First-principles data

Ga2InN3 (R3) was studied in r²SCAN, where its unit cell volume (hexagonal axes) equals 459.5 Å³ and its number of atoms in the cell equals 36.
Within vdW-DF, orthorhombic TaMo3S8 (Imm2) is found to have a cell volume V of 484.1 Å³, a number of formula units Z of 2 and a volume per atom of 20.17 Å³.
Within Stillinger-Weber (force field), triclinic Hg2Zn2STe3 (P1) is found to have a volume of the unit cell (8 atoms) of 229.5 Å³ and a volume per atom of 28.69 Å³.
cubic YZn2 (Fd-3m) was studied in LDA, where its unit cell volume (24 atoms) equals 410.1 Å³.
tetragonal Rb2TlCl5 (I4mm) was studied in r²SCAN, where its volume of the unit cell equals 548.3 Å³ and its number of atoms in the cell equals 16.
orthorhombic Sr2AlGe3 (Pnma) was studied in r²SCAN, where its unit cell volume (24 atoms) equals 615.8 Å³.
Within r²SCAN, Sc2NS (P63/mmc) is found to have a conventional cell volume (8 atoms) of 114.8 Å³ and a volume per atom of 14.35 Å³.
Within rigid-ion Morse (force field), rhombohedral Si3GeO8 (R-3) is found to have a cell volume (hexagonal axes, 36 atoms) of 296.8 Å³.
orthorhombic Co5Ni3Mn2 (Amm2) was studied in PBEsol, where its unit-cell volume equals 204.6 Å³ and its number of formula units Z equals 2.
Within HSE06, orthorhombic Cu2HfTe3 (Imm2) is found to have a unit cell volume (Z = 2) of 350.3 Å³.
β-Si3N4 was studied in PET-OMat-S (machine-learned potential), where its cell volume equals 148.6 Å³ and its number of atoms in the cell equals 14.
NiSi (Pmmn) was studied in r²SCAN, where its conventional cell volume equals 45.26 Å³ and its number of atoms in the cell equals 4.
Within PET-OMat-S (machine-learned potential), monoclinic Ag2Cr2SiS6 (C2/m) (remark: not the ground state) is found to have a cell volume (Z = 2) of 455.1 Å³ and a volume per atom of 20.68 Å³.
trigonal ZrSiC2 (P3m1) was studied in PET-OMAD-S (machine-learned potential), where its cell volume equals 52.89 Å³ and its number of formula units Z equals 1.
Within MS2, orthorhombic GaAlPSb (Pmm2) is found to have a conventional cell volume of 97.24 Å³, a number of formula units Z of 1 and a volume per atom of 24.31 Å³.
cubic SrVO3 (Pm-3m) was studied in r2SCAN+U, where its volume of the conventional unit cell (Z = 1) equals 56.80 Å³.